Computed values

trigonal Cr1 O2 in P-31m, #162 / r2SCAN+U / cell volume V 84.15 Å³ / number of atoms in the cell 9
orthorhombic Ag1 Au1 In4 in Ama2, #40 / MACE-MPA-0 (machine-learned potential) / cell volume V (48 atoms) 1158 Å³
AlSi3C4 in P-43m / DFT-r2SCAN / cell volume V 86.16 Å³ / number of formula units Z 1
tetragonal Eu4 Mg1 Sr1 in P4/mmm, #123 / DFT-r2SCAN / cell volume V 249.1 Å³ / number of atoms in the cell 6
orthorhombic Be1 Na1 P1 in Pnma, #62 / r2SCAN+rVV10 / cell volume V (Z = 4) 175.1 Å³ / volume per atom 14.59 Å³
monoclinic Ag3 Ba1 Ga1 Se4 in C2/m, #12 / DFT-r2SCAN / cell volume V (Z = 4) 889.9 Å³
TmNi2B2 in C2/c / DFT-PBE / cell volume V 238.2 Å³ / number of formula units Z 4 / volume per atom 11.91 Å³
monoclinic S2 Se2 Si1 Sn1 in P2/m, #10 / PBE+D3(BJ) / cell volume V 132.6 Å³ / number of formula units Z 1
hexagonal Al5 C3 N1 in P6<sub>3</sub>mc, #186 / DFT-PBEsol / cell volume V 203.8 Å³ / number of atoms in the cell 18 / volume per atom 11.32 Å³
SC16 GaAs / bond-order (force field) / cell volume V (16 atoms) 330.6 Å³
monoclinic Ba2 La1 Nb1 O6 in C2/m, #12 / DFT-PBEsol / cell volume V (20 atoms) 318.7 Å³
orthorhombic Pd1 Si2 in Pnnm, #58 / DFT-PBEsol / cell volume V 93.25 Å³ / number of formula units Z 2
CaZnAsI in R3m / PW91+U / cell volume V (hexagonal axes, 12 atoms) 370.4 Å³
trigonal Ge3 Si2 Sn1 in P3m1, #156 / DFT-PBEsol / cell volume V 142.0 Å³ / number of formula units Z 1
double perovskite Ba<sub>2</sub>ZnWO<sub>6</sub> / DFT-PBEsol / cell volume V 529.5 Å³ / number of formula units Z 4
MgIr2Al in Fm-3m / DFT-r2SCAN / cell volume V 222.2 Å³ / number of atoms in the cell 16 / volume per atom 13.89 Å³
cubic C1 Mn3 Mo1 in Pm-3m, #221 / DFT-r2SCAN / cell volume V (5 atoms) 55.90 Å³
tetragonal F5 Na1 O1 Te1 in P4/n, #85 / r2SCAN+rVV10 / cell volume V 228.8 Å³ / number of atoms in the cell 16
NpCo2Si2 in I4/mmm / MACE-MPA-0 (machine-learned potential) (remark: not the ground state) / cell volume V (Z = 2) 149.5 Å³
tistarite (Ti<sub>2</sub>O<sub>3</sub>) / DFT-PBE / cell volume V (hexagonal axes) 315.6 Å³ / number of atoms in the cell 30
orthorhombic As1 Ir1 Te1 in Pca2<sub>1</sub>, #29 / DFT-HSE06 / cell volume V (Z = 4) 235.1 Å³ / volume per atom 19.59 Å³
orthorhombic Hg1 Mg1 Te3 Zn1 in Imm2, #44 / AM05 / cell volume V 393.7 Å³ / number of formula units Z 2
CdNi2O3 in P-3m1 / r2SCAN+U / cell volume V 62.16 Å³ / number of atoms in the cell 6 / volume per atom 10.36 Å³
tetragonal As1 Fe1 Mn2 Pd5 in I-4m2, #119 / DFT-r2SCAN / cell volume V (Z = 4) 549.7 Å³